Task: estimate the DFT (r2SCAN) result for the 155Gd Mössbauer spectrum of GdPt [#62].
Answer: Gd Mössbauer isomer shift with respect to a source in SmPd₃ 0.15 mm/s, electric quadrupole interaction parameter eQV_zz for gadolinium 3.26 mm/s, principal EFG component Vzz at the Gd site 7.41 ×10²¹ V/m² and asymmetry parameter of the electric field gradient at Gd 0.82